Simulation summary

* AlC3NS2Cl5 [P-1, No. 2]: r2SCAN+rVV10 VB1–VB2 splitting 0.60 eV
* FrMgInF6 [Imma]: r2SCAN VB1–VB2 splitting 0.00 eV
* POF [Pna21, No. 33]: r2SCAN+rVV10 VB1–VB2 splitting 0.00 eV
* RbKGeSeS2 [C2/m]: r2SCAN+rVV10 VB1–VB2 splitting 0.09 eV
* TlSrCl3 [Cmcm, No. 63]: r2SCAN+rVV10 VB1–VB2 splitting 0.28 eV
* Ag2PbSiF8 [P2/m, No. 10]: r2SCAN VB1–VB2 splitting 0.27 eV
* Na2Rh2GeS6 [C2/m, No. 12]: r2SCAN VB1–VB2 splitting 0.01 eV
* Ba2ScInSe5 [Cmc21]: r2SCAN+rVV10 VB1–VB2 splitting 0.03 eV
* Cu3MoO3F3 [R3]: r2SCAN VB1–VB2 splitting 0.00 eV
* C24H34N2O10 [P-1, No. 2]: r2SCAN+rVV10 VB1–VB2 splitting 0.34 eV
* platinum disulfide [P63mc, No. 186]: r2SCAN+rVV10 VB1–VB2 splitting 0.00 eV
* Si(SO4)2 [C2/m, No. 12]: r2SCAN+rVV10 VB1–VB2 splitting 0.03 eV
* trirutile magnesium tantalate: r2SCAN VB1–VB2 splitting 0.26 eV
* K2ThW3O12 [R-3m, No. 166]: r2SCAN VB1–VB2 splitting 0.01 eV
* CdSc2Se4 [Fd-3m]: r2SCAN+rVV10 VB1–VB2 splitting 0.00 eV
* CeTe4Br6 [C2/m, No. 12]: r2SCAN+rVV10 VB1–VB2 splitting 0.08 eV
* LiMgAsO4 [Cmcm]: r2SCAN VB1–VB2 splitting 0.07 eV
* KNa(BH4)2 [R-3m, No. 166]: r2SCAN VB1–VB2 splitting 0.12 eV
* rhodium(III) iodide [R-3, No. 148]: r2SCAN+rVV10 VB1–VB2 splitting 0.08 eV